Simulation summary

Compound; Symmetry; Method; Result
ScMn2Sb2; P-3m1, no. 164; MACE-MPA-0 (machine-learned potential); "unit cell volume 110.5 Å³; number of formula units Z 1"
Cd6S5Te; P3m1; AM05; "unit cell volume 316.6 Å³; number of formula units Z 1; volume per atom 26.38 Å³"
Li3Ba2TaN4; C2/c, no. 15; HSE06; "unit cell volume 611.6 Å³; number of formula units Z 4; volume per atom 15.29 Å³"
B-type Sc2O3; -; r²SCAN+D3(BJ); unit cell volume (Z = 6) 328.9 Å³
PbSn4S5; R-3m; PBEsol; "unit cell volume (hexagonal axes) 722.3 Å³; number of atoms in the cell 30; volume per atom 24.08 Å³"
TlHg2SbTe4; R-3m; r²SCAN+rVV10; "unit cell volume (hexagonal axes) 825.8 Å³; number of atoms in the cell 24"
PtCdPb; F-43m, no. 216; SevenNet-l3i5 (machine-learned potential); "unit cell volume (Z = 4) 298.0 Å³; volume per atom 24.84 Å³"
Ti2WCo6Ni3; R3m, no. 160; HSE06; "unit cell volume (hexagonal axes) 400.1 Å³; number of formula units Z 3"
CrB-type HfAl; -; PBEsol; unit cell volume (8 atoms) 147.9 Å³
Al4TiO8; C2/m, no. 12; r²SCAN+rVV10; "unit cell volume 262.6 Å³; number of atoms in the cell 26"
CuNi5Al2; I4/mmm, no. 139; MACE-MPA-0 (machine-learned potential); unit cell volume (Z = 2) 183.1 Å³
tetragonal perovskite BaTiO3; -; LDA; unit cell volume (5 atoms) 61.80 Å³